First-principles data

We ran r²SCAN on Fe5NiRh3Ga in Amm2 and found that its conventional cell volume (20 atoms) is 255.6 Å³.

When Rb2H2S in C2/c is calculated with LDA, the conventional cell volume (Z = 4) is 425.4 Å³.

We ran r²SCAN on ordered Ga2.5Al0.5NSb2 in P3m1 and found that its conventional cell volume (12 atoms) is 274.9 Å³.

We ran r²SCAN on CsCdP3O6 in R3 and found that its conventional cell volume (hexagonal axes, Z = 3) is 576.4 Å³ and its volume per atom is 17.47 Å³.

When α-anhydrous sodium tetraborate is calculated with r2SCAN+rVV10, the conventional cell volume is 569.4 Å³, the number of atoms in the cell is 52 and the volume per atom is 10.95 Å³.

When Zr4Nb2SiCN4 in Cm is calculated with GGA-PBEsol, the conventional cell volume (24 atoms) is 325.1 Å³.

When Ta8Ga in I4/mmm is calculated with PET-OMat-S (machine-learned potential), the conventional cell volume (18 atoms) is 323.6 Å³.

When Y2Mn2AsPO2 in P4mm is calculated with r²SCAN, the conventional cell volume is 133.4 Å³ and the number of formula units Z is 1.

We ran MACE-MPA-0 (machine-learned potential) on Au3GeS4 in I-42m and found that its conventional cell volume (Z = 2) is 357.5 Å³.

We ran r2SCAN+D4 on Li3MoCl6 in Cm and found that its conventional cell volume is 803.2 Å³ and its number of formula units Z is 4.

When Ir2Pt3P10 in Pc is calculated with r²SCAN, the conventional cell volume (Z = 4) is 931.2 Å³ and the volume per atom is 15.52 Å³.

We ran r2SCAN+rVV10 on BaLaYSnOS in P4/nmm and found that its conventional cell volume (Z = 2) is 324.4 Å³.